{"compound": "Na3LiZr3Se8", "space_group": "R-3m", "method": "r2SCAN shifted to the HSE06 gap", "calculated E_onset − Eg [eV]": 0.12, "direct absorption onset at α = 10 μm⁻¹ [eV]": 2.51, "coefficient of direct absorption for 589 nm light [per μm]": 6.0, "limiting efficiency of a 0.5-micrometre-thick solar cell based on the direct absorption spectrum [%]": 29.2}
{"compound": "InVI2F", "space_group": "P4/mmm", "method": "r2SCAN+U+rVV10", "conduction-band effective mass parallel to the ab plane [m_e]": 0.27, "electron effective mass along c [m_e]": 0.16}
{"compound": "LaIrRhSnP", "space_group": "P4/nmm", "method": "PET-OMat-S (machine-learned potential)", "remark": "without LO-TO splitting", "highest-frequency Γ mode without LO–TO splitting [1/cm]": 413}
{"compound": "Pd3Ag8", "space_group": "C2/m", "method": "DFT-r2SCAN", "average Bader volume of Pd [Å³]": 17.2, "average Bader volume of Ag [Å³]": 16.3}
{"compound": "ZnIn2SeS3", "space_group": "P2/m", "system": "electron carriers", "method": "HSE06 + spin-orbit coupling", "thermoelectric power at 300 K and a carrier density of 1e+18 cm⁻³ [uV/K]": -279, "thermoelectric power at 300 K and a carrier density of 1e+19 cm⁻³ [uV/K]": -110, "thermoelectric power at 300 K and a carrier density of 1e+20 cm⁻³ [uV/K]": -48}
{"compound": "Ta3Tl", "space_group": "P4/mmm", "system": "under 3 GPa", "method": "DFT (LDA)", "calculated band gap [eV]": 0.00}
{"compound": "La3CuSiSe7", "space_group": "P63", "method": "r2SCAN+rVV10 and r2SCAN", "electron Fröhlich coupling constant": 1.37, "binding energy of the electron polaron [meV]": 32, "effective mass of the electron polaron [m_e]": 0.94, "dimensionless Fröhlich hole–phonon coupling constant": 1.70, "hole polaron binding energy [meV]": 40, "h⁺ polaron eff. mass [m_e]": 1.4}
{"compound": "wurtzite ZnO", "space_group": "P63mc", "system": "V on Zn's site", "method": "r2SCAN with HSE06 band edges", "remark": "further charges may be stable", "ZPL (e⁻ capture at q = +3) [eV]": 1.51, "lattice reorganization energy λ (e⁻ capture, initial q = +3) [eV]": 0.87, "mean phonon energy ħω for electron capture at q = +3 [meV]": 68, "lower bound on the HR factor for electron capture at charge +3": 12.8, "classical electron capture barrier ΔEb (initial charge +3) [eV]": 0.12, "luminescence band maximum for radiative capture of an electron by the defect with charge +3 [eV]": 0.64}
{"compound": "2H-AgFeO2", "system": "temperature: 300, mass of: Ag, mass: 63.5", "method": "Boltzmann equation in r2SCAN+U, with Ag's mass set to 63.5", "remark": "without scattering by spins", "κph along b (300 K, Peierls–Boltzmann equation, r²SCAN+U, mass substitution on one element) [W/(m K)]": 18.10, "lattice thermal conductivity along the c axis at 300 K (BTE, r2SCAN+U, one element's mass altered) [W/(m K)]": 25.91}
{"compound": "VO(PO4)", "space_group": "C2/m", "method": "r2SCAN+rVV10", "remark": "elastically unstable", "C44 [GPa]": 60.8, "C55 [GPa]": 39.3, "C66 [GPa]": -11.5, "C15 [GPa]": -15.3, "C25 [GPa]": -12.6, "C35 [GPa]": -47.6}
{"compound": "Rb2Na3IO6", "space_group": "C2/m", "method": "DFT-r2SCAN", "volume per atom [Å³/atom]": 15.1}
{"compound": "Sr2Sb2O5", "space_group": "Pnma", "system": "calculated at 600 K", "method": "DFT-r2SCAN", "frequency below which phonons contribute 50% of κL in 100 nm grains [1/cm]": 47, "frequency below which phonons contribute 90% of κL in 100 nm grains [1/cm]": 177}